Simulation summary

calcium gallium oxide Ca3Ga2O6 (I4/mmm) by r²SCAN => atomic volume 12.2 Å3/atom
manganese hafnium fluoride MnHfF6 (C2/m) by r2SCAN+U+rVV10 => size of the spin moment per manganese atom with spin-orbit interaction included 4.22 μ_B, total spin mag. moment incl. SO coupling 5.00 μB per formula unit
barium calcium zinc telluride BaCaZnTe3 (Cmcm) by r2SCAN with spin–orbit coupling => S (undoped, 900 K) -294 μV/K
lanthanum zinc aluminum sulfide La3ZnAlS7 (P63) by r²SCAN => largest linear electro-optic coefficient 0.80 pm/V, (n³r)_max 11.2 pm/V, maximum electro-optic figure of merit n³r/ε (ε along the field) 0.69 pm/V
chalcopyrite magnesium germanium arsenide by r2SCAN with spin–orbit coupling => undoped thermopower at 600 K with ∇T along a -580 μV/K, undoped thermopower at 900 K with ∇T along a -303 μV/K, intrinsic S_cc(600 K) -464 μV/K, intrinsic S_cc(900 K) -231 μV/K
Cr2Co3Ir3 intermetallic (Fmmm) by BLYP (remark: doubtful: it includes the strain energy of another functional's geometry) => ΔE_f -0.10 eV atom⁻¹
NaAgAl2S2Te2 (C2) by PBEsol => atomic volume 25.5 Å3/atom
AgCuCdGeSe4 (I-4), electrons by r2SCAN with spin–orbit coupling (remark: The undoped crystal's own electrons and holes change the coefficient by 10 μV/K or more up to 10¹⁸ per cm³ at 600 K and up to 10¹⁹ at 900 K, and the second set's often at heavier doping and lower temperature too. Those values hang on the gap, and on giving electrons and holes the same relaxation time. r2SCAN usually makes a gap too narrow. HSE06 gives these bands a gap of 0.76 eV) => thermoelectric power (TEP) at 900 K with doping of 1e+18 per cubic centimetre -86 μV/K, thermoelectric power (TEP) at 900 K with doping of 1e+19 per cubic centimetre -111 μV/K, thermoelectric power (TEP) at 900 K with doping of 1e+20 per cubic centimetre -96 μV/K
amorphous C46N30Si24 at 2.791 g/cm³ by r2SCAN+rVV10 (remark: a learned potential made the glass) => pressure 2.1 GPa
Mg2ScSn intermetallic (P4/mmm) by LDA (remark: without LO-TO splitting) => maximum zone-center phonon frequency (no LO-TO splitting) 282 cm⁻¹
CdAlSbTe (R3m) by r²SCAN => ΔE_f -0.40 eV atom⁻¹
MgVRhIr (P4mm) by r²SCAN => modulus of rigidity 81.3 GPa, Young's modulus E 211 GPa, Poisson ratio (ν) 0.30, volumetric mass density 10.7 g/cm3, bulk modulus 169 GPa, elastic anisotropy (universal index) 1.4
BiSb3O9 (P21/m), Si_Sb, Wyckoff 4f, x = 0.47, y = 0.01, z = 0.7 by r2SCAN with HSE06 band edges => no. of unpaired electrons for defect charge +2 1, no. of unpaired electrons for defect charge +1 0.00, no. of unpaired electrons for defect charge 0 1, no. of unpaired electrons for defect charge -1 0.00
Cm2Zr2O7 (Fd-3m) by r2SCAN shifted to the HSE06 gap => direct absorption onset at α = 10 μm⁻¹ 5.77 eV, α_dir(589 nm) 0.00 per μm, ideal PCE at 0.5 μm absorber thickness (direct transitions only) 0.0 %
TiNiPdZn intermetallic (I-4m2) by r²SCAN => L* 80, CIELAB a* (+ red, − green) -4, colour coordinate b* 2, C* value in CIELAB color space 4
MgLaPd2Al intermetallic (I-4m2) by PBEsol => atomic volume 20.1 Å3/atom
sodium zinc phosphide NaZnP (P4/nmm), P_Zn by r2SCAN with HSE06 band edges (remark: further charges may be stable) => zero-phonon line energy E_ZPL for capture of an electron by the defect with charge +1 0.89 eV, E_rel (e⁻ capture at q = +1) 0.71 eV, mean phonon energy E_ph for capture of an electron by the +1 charge state 9 meV, lower bound on the Huang–Rhys factor S for electron capture in charge state +1 77.0, classical electron capture barrier ΔE_b (initial charge +1) 0.01 eV
indium sulfide In2S5 (Cc), valence-band holes by HSE06 with spin–orbit coupling => thermoelectric power (TEP) at 300 K with doping of 1e+18 per cubic centimetre 640 μV/K, thermoelectric power (TEP) at 300 K with doping of 1e+19 per cubic centimetre 442 μV/K, thermoelectric power (TEP) at 300 K with doping of 1e+20 per cubic centimetre 252 μV/K, thermoelectric power (TEP) at 300 K with doping of 1e+21 per cubic centimetre 81 μV/K
Hf5Si3N (P63/mcm), C_i by r²SCAN => binding energy of a single interstitial C atom -1.24 eV, relaxation volume of one C interstitial 8.1 Å³, change in total magnetic moment of the cell on adding one C atom 0.00 μ_B
barium indium gallium oxide Ba2InGaO5 (Imma) by r²SCAN => theoretical band gap 2.11 eV
beryllium cadmium mercury telluride BeCdHg3Te5 (P1) by PET-OMat-S (machine-learned potential) => v_t (polycrystal) 1.555 km/s, θ_D from the mean sound velocity 160.8 K
K3Mg2SnCl9 (P-3m1) by r2SCAN+rVV10 => hull distance 65 meV per atom, E_coh 3.46 eV atom⁻¹, volumetric mass density 2.47 g/cm3, DFT+SOC formation energy -2.018 eV atom⁻¹
Li2V(CO3)(PO4) (P21) by r2SCAN+U => theoretical direct band gap 1.86 eV
BaMg2Pb2 intermetallic (P4/nmm) by r²SCAN => principal component of the electric field gradient at the barium site 3.18 ×10²¹ V/m², quadrupole asymmetry parameter for barium 0.00, absolute value of the nuclear quadrupole coupling constant of barium 18.2 MHz, highest zero-field quadrupole resonance frequency of the Ba nuclei 9.08 MHz